Simulation summary

formula & symmetry & case & experiment & theory & remark & result \\
\hline
CoSeS & P3m1 & two-dimensional structure, 3 layers & - & LDA & - & cleaving energy 0.7 J/m2 \\
Cu2GaAlTe4 & I-42m & - & - & HSE06+SOC & - & intrinsic thermopower at 600 K -284 μV K⁻¹; intrinsic thermopower at 900 K -198 μV K⁻¹ \\
C16H12CdN6S4 & P21/c & - & - & r2SCAN+rVV10 & - & electron effective mass m_n* (density of states) 8.7 mₑ; effective density of states in the conduction band at 300 K 6.5e+20 cm⁻³; splitting between the lowest and second-lowest conduction bands 0.00 eV; effective hole mass 2.6 mₑ; hole DOS mass m_dh 2.3 mₑ; effective density of states for holes at T = 300 K 8.6e+19 cm⁻³ \\
Tl3NpO6 & Fm-3m & - & - & r²SCAN & - & distance to the convex hull 102 meV atom⁻¹; E_coh 4.39 eV per atom; density 9.95 g/cm³; formation energy E_f calculated with spin–orbit coupling (SOC) -1.608 eV per atom \\
CaScMg & P4/nmm & - & - & r²SCAN & - & plasma frequency 2.34 eV; square root of the mean-square Fermi velocity 3.22 ×10⁵ m/s; resistivity–mean free path product (ρλ) 32.6 ×10⁻¹⁶ Ω m²; minimum plasma energy ħω_p 0.64 eV; largest principal value of ω_p 2.84 eV; ρλ along the most favorable axis 22.8 ×10⁻¹⁶ Ω m² \\
Sc2Pd9Sb & P4/mmm & - & - & r²SCAN & - & unscreened intraband plasma energy 2.84 eV; smallest eigenvalue of the unscreened plasma frequency tensor 2.20 eV; solar absorptance of an opaque sample 42 %; fraction of daylight transmitted by a 10-nm-thick film 15 %; energy width ΔE of the hyperbolic window 0.00 eV; ⟨ε_2^inter⟩ (800–2500 nm) 37 \\
V2WCr & Fm-3m & - & - & r²SCAN & - & orbital-resolved DOS at E_F for V 3d (eV⁻¹ per V atom) 0.59; orbital-resolved DOS at E_F for W 5d (eV⁻¹ per W atom) 0.40; orbital-resolved DOS at E_F for Cr 3d (eV⁻¹ per Cr atom) 0.70 \\
Au2Zn & Immm & - & - & r²SCAN & - & reflectance at 450 nm 63 %; reflectance at 550 nm 78 %; reflectance at 633 nm 82 %; reflectance at 650 nm 83 % \\
CsRbGd2Te4 & P-6m2 & - & - & r2SCAN+rVV10 & - & Rb quadrupolar coupling constant C_Q (absolute value) 12.3 MHz; highest Rb NQR frequency 6.14 MHz; EFG tensor eigenvalue V_zz for Gd 0.91 ×10²¹ V/m²; EFG asymmetry (Gd) 0.13; Gd quadrupolar coupling constant C_Q (absolute value) 27.8 MHz; highest Gd NQR frequency 14.0 MHz \\
In2ZrN2 & R-3m & - & - & r2SCAN+rVV10 & - & orientationally averaged effective hole mass (harmonic average) 0.146 mₑ \\
Na3Mg2IrO6 & C2/m & - & - & HSE & - & theoretical smallest direct band-gap energy E_g,dir 1.58 eV \\
BaMg2InGe & I4mm & - & - & r²SCAN & - & plasma frequency 3.70 eV; square root of the mean-square Fermi velocity 7.19 ×10⁵ m/s; resistivity–mean free path product (ρλ) 26.8 ×10⁻¹⁶ Ω m²; minimum plasma energy ħω_p 2.31 eV; largest principal value of ω_p 4.22 eV; ρλ along the most favorable axis 21.0 ×10⁻¹⁶ Ω m² \\
Nb3Ru4Cu & I4/mmm & - & - & r²SCAN & - & σ_abs/V for a small spherical nanoparticle in water at λ = 400–700 nm 6.6 μm²/μm³; σ_abs/V for a small spherical nanoparticle in water at λ = 700–1350 nm 2.1 μm²/μm³ \\
anatase hafnium oxide & - & - & HfO2 (phase not stated): cohesive energy 7.815 eV per atom (heats of formation), formation enthalpy -1120 kJ/mol (298 K); HfO2 (tetragonal, P42/nmc): density 10 g/cm³ (high-temperature form) & r²SCAN & - & distance to the convex hull 33 meV atom⁻¹; E_coh 7.78 eV per atom; density 8.32 g/cm³; formation energy E_f calculated with spin–orbit coupling (SOC) -3.764 eV per atom \\
PtSi4C4Sn & P3m1 & - & - & r²SCAN & - & lowest q = 0 optical phonon frequency ν_opt (minus sign if imaginary) 52.93 cm⁻¹ \\
ordered Hg0.5Zn0.5Se & Pna2_1 & - & - & r2SCAN+rVV10 & - & average partial charge on mercury by Bader partitioning 0.44 e; average partial charge on zinc by Bader partitioning 0.83 e; average partial charge on selenium by Bader partitioning -0.64 e \\
Au4BiSb & F-43m & - & - & r²SCAN & - & Fermi-level density of states 0.23 per eV per atom \\
CaHf3Zr2N6 & C2/m & - & - & r²SCAN & - & reflectance at 450 nm 21 %; reflectance at 550 nm 72 %; reflectance at 633 nm 79 %; reflectance at 650 nm 79 % \\
K3CdCl5 & I4/mcm & - & - & HSE & - & theoretical VBM–CBM gap 4.7 eV \\
SrNi2V2O8 & I4_1cd & - & - & r2SCAN+U & - & EFG tensor eigenvalue V_zz for Sr -1.80 ×10²¹ V/m²; EFG asymmetry (Sr) 1; Sr quadrupolar coupling constant C_Q (absolute value) 13.3 MHz; highest Sr NQR frequency 2.02 MHz; EFG tensor eigenvalue V_zz for Ni -2.07 ×10²¹ V/m²; EFG asymmetry (Ni) 0.23 \\
rutile germanium dioxide & - & diffusion of Ge-site La via Ge vacancies, charge state -5 & - & RPA+ on r2SCAN's orbitals & this method missed its lab check & migration energy barrier in the [0 0 1] direction 2.70 eV \\
Pt3Bi2Se2 & I2_13 & Br substitutional on Se, 1 in 8 & - & GGA-PBEsol & - & substitutional energy 0.6 eV \\
NaScS2 & R-3m & - & - & r2SCAN+rVV10 & - & V/N 20 Å3/atom \\
VRuCo2 & P4/mmm & - & - & HSE & - & bulk modulus B 293 GPa \\